SnPdMg (space group F-43m)
functional: DFT-r2SCAN
orbital-resolved DOS at E_F for Pd 4d (eV⁻¹ per Pd atom): 0.20
orbital-resolved DOS at E_F for Sn 5s (eV⁻¹ per Sn atom): 0.058
orbital-resolved DOS at E_F for Sn 5p (eV⁻¹ per Sn atom): 0.78

massicot (lead(II) oxide), Li atom occupying a Pb lattice site (LiPb)
functional: r2SCAN+rVV10 with HSE06 band edges
remark: further charges may be stable
(0/−) defect level above the top of the valence band: 0.48 eV
(0/−) defect level below the bottom of the conduction band: 2.48 eV

Cd4Mg3Se7 (space group R3m), using the Mg3Zn4Se7 cell parameters
functional: HSE12
theoretical band gap: 2.46 eV

Zn4OSe3 (space group P-43m), temperature: 300, carriers: holes, doping: 19
functional: DFT-r2SCAN
effective polar phonon frequency in energy units: 38 meV
input longitudinal modulus for the AMSET calculation: 120 GPa

SnK2Te3O12 (space group R-3m)
functional: DFT-r2SCAN
E_hull: 0.0 meV per atom
E_coh: 3.97 eV per atom
density: 4.86 g/cm^3
formation enthalpy with spin-orbit coupling: -1.413 eV per atom

Hf2Se5 (space group P21/m)
functional: r2SCAN+rVV10
exfoliation energy per unit area: 22.4 meV Å⁻²

ZnHg3SeSTe2 (space group P3m1), 2:2 superlattice
functional: MACE-MPA-0+D3(BJ) (machine-learned potential)
mean atomic volume: 29.8 Å³ per atom

ScLaNa2SeS3 (space group Pm)
functional: DFT-r2SCAN
lowest optical phonon frequency at Γ (imaginary shown as negative): 66.77 cm^-1
mean electronic dielectric constant ε_∞: 5.311
zero-frequency electronic refractive index (directional average): 2.305

Al5Zn3Ba2 (space group Ibam)
functional: DFT-r2SCAN
average Bader charge of Ba: 1.16 e
average Bader charge of Zn: -0.94 e
average Bader charge of Al: 0.10 e

Pd7InS2 (space group I4/mmm)
functional: DFT-r2SCAN
B_0: 148 GPa

C14H18CdO12S2 (space group P-1), p-type transport
functional: HSE06 + spin-orbit coupling
remark: The holes are so heavy that they may hop rather than move in bands, which the calculation assumes
maximum PF/τ at 600 K: 6.1 ×10¹⁰ W/(m K² s)
maximum PF/τ at 900 K: 5.2 ×10¹⁰ W/(m K² s)

Sn(110) (I41/amd)/HfRu(100) (Pm-3m) interface, coincidence cell 3
functional: r2SCAN+rVV10
separation work: 3.92 J m-2
shortest interfacial contact distance: 2.76 Å
work function difference (film minus the substrate): 0.471 eV